Computed values

With PET-OMat-S (machine-learned potential), we obtain for Ce2O3 (P-3m1) a unit cell volume of 77.23 Å³ and a number of atoms in the cell of 5. Calculations on C24H32CoN10O10 (No. 2) with r²SCAN+rVV10 yield a conventional cell volume of 689.1 Å³ and a number of atoms in the cell of 77. With BEEF-vdW, we obtain for Al3IrNb2 (No. 194) a cell volume of 188.1 Å³ and a number of atoms in the cell of 12. Calculations on ordered Cd0.25Zn0.75O (No. 6) with GGA-PBE yield a unit-cell volume of 106.8 Å³, a number of atoms in the cell of 8 and a volume per atom of 13.35 Å³. Calculations on Ca4H2F2BrCl3 (No. 42) with r²SCAN+D3(BJ) yield a unit-cell volume (48 atoms) of 829.6 Å³. With r²SCAN, we obtain for MoVSc2C4 (No. 187) a unit cell volume of 86.96 Å³ and a number of atoms in the cell of 8. With r²SCANh, we obtain for CaSr4S5 (No. 139) a unit cell volume of 533.9 Å³, a number of formula units Z of 2 and a volume per atom of 26.70 Å³. With GGA-PBEsol, we obtain for Hg3PbMg2Se3Te3 (No. 8) a unit cell volume (Z = 2) of 761.0 Å³ and a volume per atom of 31.71 Å³. With SCAN, we obtain for CsKH6PbO6 (No. 146) a unit cell volume (hexagonal axes, Z = 3) of 538.9 Å³ and a volume per atom of 11.98 Å³. Calculations on HgCuAgGeSe4 (No. 40) with r²SCAN yield a cell volume of 804.7 Å³ and a number of atoms in the cell of 32. Calculations on Zr3HfO (No. 221) with GGA-PBEsol yield a unit cell volume of 90.21 Å³ and a number of formula units Z of 1. Calculations on Ti2CaBaO6 (No. 25) with SevenNet-0 (machine-learned potential) yield a unit cell volume of 127.7 Å³, a number of formula units Z of 1 and a volume per atom of 12.77 Å³. With HISS+SOC, we obtain for AlGa2 (No. 12) a volume of the unit cell of 102.7 Å³ and a number of formula units Z of 2. With MACE-MPA-0 (machine-learned potential), we obtain for MnLi4Na2Cl8 (No. 139) a unit cell volume of 620.9 Å³, a number of formula units Z of 2 and a volume per atom of 20.70 Å³. With r²SCAN+rVV10, we obtain for Au(SO3)Cl (P-1) a volume of the conventional unit cell (Z = 4) of 406.8 Å³. Calculations on InHg7S6Cl5 (No. 2) with vdW-DF2 yield a cell volume V (Z = 2) of 1102 Å³ and a volume per atom of 29.00 Å³. With PET-MAD-S 1.6 (machine-learned potential), we obtain for Ga5P3As2 (C2) a volume of the conventional unit cell (20 atoms) of 424.4 Å³. Calculations on Nb4C3 (No. 160) with GGA-PBEsol yield a unit cell volume (hexagonal axes, Z = 3) of 256.5 Å³. Calculations on SnPbS2 (No. 59) with PET-MAD-S 1.6 (machine-learned potential) yield a volume of the unit cell of 206.6 Å³ and a number of atoms in the cell of 8. Calculations on CoGe3S8F48 (No. 12) with r²SCAN+rVV10 yield a unit cell volume (Z = 2) of 1669 Å³. With r²SCAN+rVV10, we obtain for SnCaS2 (No. 11) a volume of the conventional unit cell of 189.3 Å³, a number of formula units Z of 2 and a volume per atom of 23.66 Å³. Calculations on MgGa2HfO6 (R3) with SevenNet-0 (machine-learned potential) yield a unit cell volume (hexagonal axes, Z = 3) of 326.2 Å³. Calculations on Mn3HgS2Te2 (No. 160) with GGA-PBEsol (remark: not the ground state) yield a volume of the unit cell (hexagonal axes) of 621.5 Å³ and a number of atoms in the cell of 24. Calculations on Al8PAs6Sb (Pmm2) with PET-OMAD-S (machine-learned potential) yield a unit cell volume of 372.3 Å³ and a number of formula units Z of 1.